{"formula": "Ag5BiSe6", "sg": "C2/m, #12", "xc": "r²SCAN", "4d orbital population per Ag atom (occupied states)": 9.7, "normalized first moment of the occupied Ag 4d projected density of states about EF [eV]": -4.11, "6s orbital population per Bi atom (occupied states)": 1.9, "normalized first moment of the occupied Bi 6s projected density of states about EF [eV]": -10.66, "6p orbital population per Bi atom (occupied states)": 2.3, "4p orbital population per Se atom (occupied states)": 4.6}
{"formula": "RaPtTeO6", "sg": "P312", "xc": "r²SCAN", "5d orbital population per Pt atom (occupied states)": 7.6, "band center ε_5d − E_VBM of occupied Pt states [eV]": -3.37, "5s orbital population per Te atom (occupied states)": 0.8, "band center ε_5s − E_VBM of occupied Te states [eV]": -9.88, "5p orbital population per Te atom (occupied states)": 1.3, "band center ε_5p − E_VBM of occupied Te states [eV]": -5.81}
{"formula": "Ac2SeSF2", "sg": "P-3m1", "xc": "r²SCAN", "3p orbital population per S atom (occupied states)": 4.6, "band center ε_3p − E_VBM of occupied S states [eV]": -1.26, "2p orbital population per F atom (occupied states)": 5.4, "band center ε_2p − E_VBM of occupied F states [eV]": -4.96}
{"formula": "Sr6In2P", "sg": "P2_1/c, #14", "xc": "r²SCAN", "5s orbital population per In atom (occupied states)": 1.7, "normalized first moment of the occupied In 5s projected density of states about EF [eV]": -5.03, "5p orbital population per In atom (occupied states)": 3.3, "normalized first moment of the occupied In 5p projected density of states about EF [eV]": -0.86, "3p orbital population per P atom (occupied states)": 5.0, "normalized first moment of the occupied P 3p projected density of states about EF [eV]": -2.28}
{"formula": "MgRuPtGa", "sg": "Pmmm, #47", "xc": "r²SCAN", "4d orbital population per Ru atom (occupied states)": 7.7, "normalized first moment of the occupied Ru 4d projected density of states about EF [eV]": -1.63, "5d orbital population per Pt atom (occupied states)": 9.2, "normalized first moment of the occupied Pt 5d projected density of states about EF [eV]": -3.28, "4s orbital population per Ga atom (occupied states)": 1.2, "normalized first moment of the occupied Ga 4s projected density of states about EF [eV]": -7.15}
{"formula": "Ba2MgPt2Sn3", "sg": "Cm", "xc": "r²SCAN", "5p orbital population per Sn atom (occupied states)": 3.2, "normalized first moment of the occupied Sn 5p projected density of states about EF [eV]": -2.73}
{"formula": "Mg6PdPt2", "sg": "P-3m1, #164", "xc": "r²SCAN", "4d orbital population per Pd atom (occupied states)": 9.7, "normalized first moment of the occupied Pd 4d projected density of states about EF [eV]": -3.26, "5d orbital population per Pt atom (occupied states)": 9.5, "normalized first moment of the occupied Pt 5d projected density of states about EF [eV]": -3.38}
{"formula": "SrAu2Si2", "sg": "I4/mmm, #139", "xc": "r²SCAN", "5d orbital population per Au atom (occupied states)": 9.6, "normalized first moment of the occupied Au 5d projected density of states about EF [eV]": -5.66, "3p orbital population per Si atom (occupied states)": 3.1, "normalized first moment of the occupied Si 3p projected density of states about EF [eV]": -3.75}
{"formula": "K2Zn(H2P2O7)2·2H2O", "sg": "P-1, #2", "xc": "r²SCAN", "3p orbital population per P atom (occupied states)": 1.1, "band center ε_3p − E_VBM of occupied P states [eV]": -5.23, "2p orbital population per O atom (occupied states)": 5.1, "band center ε_2p − E_VBM of occupied O states [eV]": -2.91}
{"formula": "La6AmO12", "sg": "R-3, #148", "xc": "r²SCAN", "5f orbital population per Am atom (occupied states)": 5.7, "band center ε_5f − E_VBM of occupied Am states [eV]": -1.57, "2p orbital population per O atom (occupied states)": 4.7, "band center ε_2p − E_VBM of occupied O states [eV]": -1.64}
{"formula": "SrGaO(BO3)", "sg": "Pccn, #56", "xc": "r²SCAN", "2p orbital population per O atom (occupied states)": 5.0, "band center ε_2p − E_VBM of occupied O states [eV]": -2.06}
{"formula": "Ba2Zn4SnGe3", "sg": "P-4m2, #115", "xc": "r²SCAN", "5p orbital population per Sn atom (occupied states)": 3.4, "normalized first moment of the occupied Sn 5p projected density of states about EF [eV]": -2.90, "4s orbital population per Ge atom (occupied states)": 1.7, "normalized first moment of the occupied Ge 4s projected density of states about EF [eV]": -8.38, "4p orbital population per Ge atom (occupied states)": 3.9, "normalized first moment of the occupied Ge 4p projected density of states about EF [eV]": -2.54}
{"formula": "CaY2Te3", "sg": "P-3m1", "xc": "r²SCAN+rVV10", "4d orbital population per Y atom (occupied states)": 2.3, "5s orbital population per Te atom (occupied states)": 1.7, "normalized first moment of the occupied Te 5s projected density of states about EF [eV]": -12.78, "5p orbital population per Te atom (occupied states)": 4.8, "normalized first moment of the occupied Te 5p projected density of states about EF [eV]": -4.42}
{"formula": "Ba2Zn5Ge3", "sg": "Ibam, #72", "xc": "r²SCAN", "5p orbital population per Ba atom (occupied states)": 6.0, "normalized first moment of the occupied Ba 5p projected density of states about EF [eV]": -13.49, "3d orbital population per Zn atom (occupied states)": 10, "normalized first moment of the occupied Zn 3d projected density of states about EF [eV]": -7.47, "4s orbital population per Ge atom (occupied states)": 1.7, "normalized first moment of the occupied Ge 4s projected density of states about EF [eV]": -8.35}
{"formula": "Gd2ReB6", "sg": "Pbam", "xc": "r²SCAN", "2p orbital population per B atom (occupied states)": 2.4, "normalized first moment of the occupied B 2p projected density of states about EF [eV]": -3.73}
{"formula": "BaCaSiO4", "sg": "P2_1/m, #11", "xc": "r²SCAN", "5p orbital population per Ba atom (occupied states)": 5.9, "band center ε_5p − E_VBM of occupied Ba states [eV]": -10.47, "3p orbital population per Si atom (occupied states)": 0.9, "band center ε_3p − E_VBM of occupied Si states [eV]": -3.32, "2p orbital population per O atom (occupied states)": 5.3, "band center ε_2p − E_VBM of occupied O states [eV]": -1.80}